| formula | symmetry | theory | remark | result |
|---|---|---|---|---|
| VCoNi | Cmcm | DFT (r2SCAN) | - | Neel temperature 227 K; mean field temperature 310 K; Curie Weiss temperature -132 K; magnon bandwidth 203 meV; fastest magnon speed 45 km/s |
| LaRuO4F | C2/m, #12 | DFT (r2SCAN) | - | Neel temperature 21 K; mean field temperature 44 K; Curie Weiss temperature -38 K; magnon bandwidth 14 meV; fastest magnon speed 5.8 km/s; slowest magnon speed 2.7 km/s |
| V3WMn2 | P4/mmm, #123 | DFT (r2SCAN) | may be wrong, to judge by measurements | Neel temperature 2110 K; mean field temperature 3190 K; Curie Weiss temperature -5320 K; magnon bandwidth 884 meV; fastest magnon speed 210 km/s; slowest magnon speed 150 km/s |
| Sr2SnIrO6 | P21/c | DFT (r2SCAN) | - | Neel temperature 28 K; mean field temperature 37 K; Curie Weiss temperature 6.8 K; magnon bandwidth 30 meV; fastest magnon speed 9.0 km/s; slowest magnon speed 5.2 km/s |
| Cs2V5O13 | I4mm, #107 | r2SCAN+U | - | Neel temperature 8.9 K; mean field temperature 21 K; Curie Weiss temperature -21 K; magnon bandwidth 11 meV; fastest magnon speed 9.0 km/s |